[DFT (PBEsol)] Ba2F2ClI (No. 99), uniaxially strained by -0.5% along [110]: total (electronic + ionic) dielectric constant = 9.0
[PET-MAD, harmonic (on a structure that the potential relaxed and DFT didn't)] Na4CaSb2 (No. 166), element: Ca: MLIP-predicted lowest ω_opt(Γ) (< 0 if imaginary) = 65 1/cm, ML-potential frequency of the top Gamma-point phonon excluding the LO shift = 224 1/cm, lowest phonon frequency at cell-doubling wavevectors from a machine-learning potential (negative if imaginary) = -29 1/cm, MLIP minimum phonon frequency ω_min (negative if imaginary, otherwise 0) = -29 1/cm, highest phonon frequency from a machine-learned interatomic potential = 244 1/cm